DFT results

Task: estimate the DFT-r2SCAN result for Nb3Mo3Si2 in R32, no. 155.
Answer: Nb 4d partial density of states at the Fermi level per eV per Nb atom 0.33, Mo 4d partial density of states at the Fermi level per eV per Mo atom 0.48 and Si 3p partial density of states at the Fermi level per eV per Si atom 0.081

Task: estimate the DFT-r2SCAN result for Mg2Ag3Zn4 in C2/m, no. 12.
Answer: Ag 4d partial density of states at the Fermi level per eV per Ag atom 0.037 and Zn 3d partial density of states at the Fermi level per eV per Zn atom 0.004